First-principles data

According to vdW-DF, the cesium potassium rubidium telluride CsKRb₂Te₂ (P3̄m1, No. 164) (remark: without LO-TO splitting) has a highest zone-center phonon of 108 cm-1.

According to PET-OMAD-S (machine-learned potential), intermetallic InNbPt₂ (P4/mmm, No. 123) (remark: without LO-TO splitting) has a highest zone-center phonon of 199 cm-1.

At the PBEsol level, intermetallic Cr₂Tl (I4/mmm, No. 139) (remark: without LO-TO splitting) shows a highest zone-center phonon of 334 cm-1.

At the MACE-MPA-0 (machine-learned potential) level, PbZn₃SSe₃ (P3m1, No. 156) (on the lattice of CdZn3SSe3) (remark: without LO-TO splitting) shows a highest zone-center phonon of 302 cm-1.

According to PET-MAD-S 1.6 (machine-learned potential), HfZrCS (P6₃mc, No. 186) (remark: without LO-TO splitting) has a highest zone-center phonon of 575 cm-1.

According to r2SCAN, RbTaSCl₄ (C2, No. 5) (+1% biaxial strain in the (010) plane) (remark: without LO-TO splitting) has a highest zone-center phonon of 499 cm-1.

According to MACE-MPA-0 (machine-learned potential), intermetallic Ti₂TaZn (P4/mmm, No. 123) (remark: without LO-TO splitting) has a highest zone-center phonon of 218 cm-1.

According to PET-OMAD-S (machine-learned potential), SrCa2Sb2 (P-3m1) (remark: without LO-TO splitting) has a highest zone-center phonon of 189 cm-1.

At the r²SCAN+U level, the cobalt titanium vanadium oxide CoTiV₄O₁₂ (C2, No. 5) (remark: without LO-TO splitting) shows a highest zone-center phonon of 931 cm-1.

At the r2SCAN level, scandium dioxide (C2/m, No. 12) (+3% uniaxial strain along [100], other dimensions held) (remark: without LO-TO splitting) shows a highest zone-center phonon of 930 cm-1.

According to LDA, intermetallic Ti₂CoPb (F4̄3m, No. 216) (remark: without LO-TO splitting) has a highest zone-center phonon of 249 cm-1.

At the rVV10 level, SbB₂N₃ (P6₃/m, No. 176) (remark: without LO-TO splitting) shows a highest zone-center phonon of 1105 cm-1.

According to PET-OMAD-S (machine-learned potential), Sn8Ge3Pb5 (Pm) (remark: without LO-TO splitting) has a highest zone-center phonon of 198 cm-1.

According to vdW-DF2, Ti₂PBi (P6₃/mmc, No. 194) (remark: without LO-TO splitting) has a highest zone-center phonon of 356 cm-1.

At the MACE-MPA-0 (machine-learned potential) level, ZrCuGe (P-62m) (remark: without LO-TO splitting) shows a highest zone-center phonon of 246 cm-1.

At the rigid-ion Morse (force field) level, ordered Sn₀.₅Ge₀.₅O₂ (Pmmm, No. 47) (remark: without LO-TO splitting) shows a highest zone-center phonon of 940 cm-1.